First-principles data

* ScTaN2 in P63/mmc, (10-10) surface: the study of adsorption in BEEF-vdW (on RPBE's structures) spread of the adsorption energy of O over BEEF-vdW's ensemble 0.20 eV